Calculated properties

DFT-r2SCAN predicts that MgZr2 (C2/m) has an elastic stiffness C11 of 112 GPa, an elastic stiffness C12 of 43.1 GPa, an elastic stiffness C13 of 47.7 GPa, an elastic stiffness C22 of 137 GPa, an elastic stiffness C23 of 45.5 GPa and an elastic stiffness C33 of 135 GPa.
DFT-r2SCAN gives Ti2TlC (P63/mmc) a volume-normalized absorption cross section of a small nanosphere in water (400–700 nm) of 14 μm²/μm³ and a volume-normalized absorption cross section of a small nanosphere in water (700–1350 nm) of 4.6 μm²/μm³.